First-principles data

At the r2SCAN level, BeIr₄Si₂ in Pnma shows a cell volume V of 354.2 Å³ and a number of formula units Z of 4.

According to PBEsol, TiWRuCu in P4mm has a cell volume V (Z = 1) of 55.88 Å³.

According to r2SCAN, Fe₃Ni in P4/mmm has a cell volume V of 46.36 Å³ and a number of atoms in the cell of 4.

At the PBEsol level, NbO₃Tl in Pbcm shows a cell volume V (20 atoms) of 353.9 Å³.

According to HSE06, Cu₂LaLuO₁₆W₄ in P1 has a cell volume V (24 atoms) of 312.7 Å³ and a volume per atom of 13.03 Å³.

According to r2SCAN+rVV10, As₂CdLi₄MgTe in P3m1 has a cell volume V of 186.8 Å³ and a number of atoms in the cell of 9.

At the vdW-DF3-opt1 level, 3R-NbS2 in R3m shows a cell volume V (hexagonal axes) of 170.8 Å³ and a number of atoms in the cell of 9.

According to LDA, Al₆Nb₄RhRu in P3̄m1 has a cell volume V of 180.1 Å³ and a number of formula units Z of 1.